Computed values

Calculations on Y$_5$GeTe$_4$ (I4/m) with r²SCAN+rVV10 yield a reflectance difference between polarizations at 633 nm of 3 points and an a* − b* of -4.0.
Calculations on Hf$_3$LiN$_4$ (I4/mmm) with r²SCAN yield a reflectance difference between polarizations at 633 nm of 11 points, a ⟨ε$_2$^inter⟩ (λ = 800–2500 nm) of 4.5, an average 700–1350 nm optical absorption per particle volume for a small spherical nanoparticle in water of 29.8 μm² per μm³ and an average 400–700 nm optical absorption per particle volume for a small spherical nanoparticle in water of 8.8 μm² per μm³.